## CdSn4S3Se2 (No. 107)
HSE06 results
unit cell volume (20 atoms): 512.8 Å³

## AlLiGe (No. 109)
PBEsol results
unit cell volume (12 atoms): 244.1 Å³

## Mg2PbSnS4 (Pmm2)
MACE-MPA-0 (machine-learned potential) results
unit cell volume (Z = 1): 177.3 Å³

## HfLuB4 (Pmmm)
LDA results
unit cell volume: 60.07 Å³
number of atoms in the cell: 6

## FeRb2F5 (No. 123)
PBEsol results
unit cell volume (Z = 1): 151.1 Å³

## MgIn2S3 (P-3m1)
HSE06 results
unit cell volume (6 atoms): 125.3 Å³

## rhombohedral AlBiO3
PBE results
unit cell volume (hexagonal axes): 343.9 Å³
number of atoms in the cell: 30

## Au3Ag5Si2 (No. 123)
r2SCAN results
unit cell volume (10 atoms): 173.5 Å³

## AlMg4La5 (No. 123)
r2SCAN results
unit cell volume: 307.9 Å³
number of formula units Z: 1

## Pd2Ba2SiGe5 (No. 38)
PBEsol results
unit cell volume: 415.7 Å³
number of formula units Z: 2

## Hf4H (No. 156)
r2SCAN results
unit cell volume (5 atoms): 92.30 Å³
volume per atom: 18.46 Å³

## NiScSi (No. 187)
r2SCAN results
unit cell volume (6 atoms): 89.70 Å³